Calculations on cubic Mn4N (tetramanganese nitride) (Pm-3m) with vdW-DF-C09 yield a unit cell volume (5 atoms) of 50.56 Å³ and a volume per atom of 10.11 Å³.